First-principles data

Formula & Method & Remark & Result \\
\hline
SnO2, doped with 10^15 cm⁻³ Ga, grown at 800 °C with anion share 1 and 10^−0.3 bar of hydrogen, annealed at 430 °C & VASP (PBEsol) & hydrogen from H2 or its compound with the anion, whichever gives it the lower chemical potential & electronic chemical potential μ$_e$ at T = 300 K 0.277 eV; acceptor ionisation energy 0.147 eV; log10 of the solubility limit in cm⁻³ 19.31; supersaturation of the dopant -1.02 eV \\
GaN grown in a hydrogen ambient (10^0 bar, 1300 °C, anion share 1) with Mg at a doping level of 10^16 cm⁻³ and given a post-growth anneal at 1100 °C & our DFT code (r2SCAN) & hydrogen from H2 or its compound with the anion, whichever gives it the lower chemical potential & electronic chemical potential μ$_e$ at T = 300 K 0.250 eV; acceptor ionisation energy 0.218 eV \\